First-principles data

Compound  Symmetry  System  Theory  Remark  Result
Sn2Pd2Te7Se  P1  -  PET-MAD-S 1.6 (machine-learned potential)  doubtful: the cell and its end members may not have kept one structure  energy of mixing from PdSnSe4 and PdSnTe4 in the P21/c structure 5.681 meV/atom
Ga4CaSr  Immm  -  DFT-r2SCAN  -  colour CIELAB (L*) 74; colour CIELAB (a*) 4; colour CIELAB (b*) 17; colour CIELAB (C*) 17
AlNaTe2  P-3m1  -  MACE-MPA-0 (machine-learned potential)  -  formation energy -0.63 eV per atom
HfTeSe4  -  sheet  optPBE-vdW  -  ionization potential 5.84 eV
AgSbCl6  P4_2/m  -  r2SCAN+rVV10  -  energy above hull 0.0 meV/atom; cohesive energy 2.62 eV/atom; density 3.64 g/cm³; formation energy with spin-orbit coupling -0.881 eV/atom
SnAu2Er2  P4_2/mnm  -  DFT-r2SCAN  -  resistivity times mean free path along worst axis 40.6 ×10⁻¹⁶ Ω m²
PtRh5V6  Immm  -  DFT-r2SCAN  -  net magnetic moment 0.00 μB per atom
schreibersite (triiron phosphide)  -  -  DFT-r2SCAN  -  volume 11.4 Å³ per atom
Ag2BaGeSe2S2  C2  -  r2SCAN+rVV10 and r2SCAN  -  largest longitudinal e 0.28 C/m²; largest longitudinal d 7.7 pC/N; largest shear d 16.3 pC/N; size of hydrostatic d 4.1 pC/N; largest longitudinal g 67.7 mV m/N; largest thickness coupling k2 1.3 %
KSb2Se4  P-1  -  DFT-r2SCAN  -  formation energy -0.58 eV per atom
R-3m Ca2AsI(10-14)/P4mm BaTiO3(100)  -  -  r2SCAN+rVV10  -  work of separation 1.02 J/m²; shortest distance across 2.27 Å; interface dipole 0.195 eV
SnV5P6O24  P1  -  r2SCAN+U  -  log moment slope with log volume 0.22; hydrostatic bulk modulus 150 GPa